Simulation summary

| crystal | space group | case | method | remark | result |
|---|---|---|---|---|---|
| Fe2RaF7 | P-1, #2 | - | r²SCAN+U | - | average Ra Bader charge 1.80 e; average Fe Bader charge 1.86 e; average F Bader charge -0.79 e |
| La8S | P-62m, #189 | - | r²SCAN | - | magnetic moment per atom 0.0 μ_B/atom |
| CaCu5-type Cu5Sr | P6/mmm, #191 | - | r²SCAN | - | electric field gradient (EFG) Vzz at strontium nuclei 6.89 ×10²¹ V/m²; Sr quadrupolar asymmetry parameter ηQ 0.00; Sr quadrupolar coupling constant CQ (absolute value) 50.8 MHz; max. NQR freq. (Sr) 8.47 MHz |
| BeK4P2 | R-3m, #166 | - | r²SCAN+rVV10 | - | B/G 2.25; vl 4.32 km s⁻¹; transverse acoustic velocity 2.28 km s⁻¹; average sound velocity 2.55 km s⁻¹; Debye temperature (ΘD) 240 K; minimum phonon thermal conductivity 0.50 W/m-K |
| MgBa3 | P4/mmm, #123 | - | r²SCAN | - | magnetic polarization J 0.006 T; spin polarization at the Fermi level -22 % |
| MnPt2PdCo2 | P4mm | - | rVV10 | - | magnetic moment per atom 1.2 μ_B/atom |
| Hf2N2O | I4/mmm, #139 | - | r²SCAN | doubtful | E_f -2.4 eV/atom |
| Sn2Co3CuS8 | Imm2, #44 | - | r²SCAN | - | total spin moment (SOC included) 2.00 μB per formula unit |
| ordered Ge0.375Sn0.375Si0.25 | Cm, #8 | under biaxial strain of +0.5% in the (001) plane | GFN1-xTB (tight binding) | - | mean atomic volume 26 A^3/atom |
| trigonal Hf2N2S(0001) on a hexagonal PbI2(0001) [4H polytype] substrate | - | - | r²SCAN+rVV10 | - | interface separation energy 0.24 J/m²; minimum distance across the interface d_min 3.55 Å; interfacial dipole shift 0.10 eV |
| ordered Mg0.75Cd0.25Te | P-4m2, #115 | - | r²SCAN and r²SCAN+rVV10 | signs depend on the cell's orientation | lattice-mediated part of the Pockels coefficient r51 0.12 pm/V; lattice-mediated part of the Pockels coefficient r13 0.08 pm/V |
| Ni7Na2O14 | P-1, #2 | - | r²SCAN+U | - | electric field gradient (EFG) Vzz at sodium nuclei -0.91 ×10²¹ V/m²; Na quadrupolar asymmetry parameter ηQ 0.20; Na quadrupolar coupling constant CQ (absolute value) 2.30 MHz; max. NQR freq. (Na) 1.16 MHz |
| MnPd8Ga2 | C2/m | - | r²SCAN | - | average Bader volume of Mn 11.2 Å³; average Bader volume of Pd 16.1 Å³; average Bader volume of Ga 11.3 Å³ |
| sodium thioantimonate | P-43m, #215 | - | optB88-vdW | doubtful | direction-averaged hole mass mh (harmonic mean) 2.708 m_e |
| ε-indium monoselenide | P-6m2, #187 | (0001) slab, outermost layer Se, subsurface In | r²SCAN+rVV10 | - | γ_avg 0.13 J/m²; E_cleav 16.0 meV Å⁻²; mean direction-averaged surface stress (tensile positive) 0.1 N/m |
| EuRbSe2 | R-3m, #166 | - | SevenNet-0 (machine-learned potential) | - | lowest optical-branch frequency at the BZ center (negative for an imaginary mode) 55.84 cm-1 |
| Zr2TaSe6 | - | sheet | r²SCAN | - | work function φ 5.1 eV |
| Sn4Ag3PtBa2 | P-4m2, #115 | - | r²SCAN | - | calculated band gap with SOC 0.00 eV |
| I-42d ZnSiAs2(100) on Cmc21 Ca3Ti2O7(100) | - | - | r²SCAN+rVV10 with HSE06 band edges | - | hole barrier from ZnSiAs2 into Ca3Ti2O7 3.33 eV; electron barrier from Ca3Ti2O7 into ZnSiAs2 0.987 eV |
| Co2ZnF6 | P-31m, #162 | - | r²SCAN+U and HSE06 | - | static dielectric constant 7 |
| Ho2Se3 | Fddd | - | r²SCAN+rVV10 | - | holmium 5d occupation number per atom 1.8; selenium 4p occupation number per atom 4.6; occupied Se 4p band center relative to the valence band maximum -1.90 eV |
| AlTa3C | Cmcm, #63 | - | r²SCAN | - | calculated band gap with SOC 0.00 eV |
| Co2SrGeO6 | Cmcm, #63 | nonmagnetic calculation | r²SCAN+U | - | ρ_calc 5.11 g/cc |
| SnAg2STe2 | P3m1, #156 | - | PET-MAD-S 1.6 (machine-learned potential) | without LO-TO splitting | top zone-centre optical mode 200 cm-1 |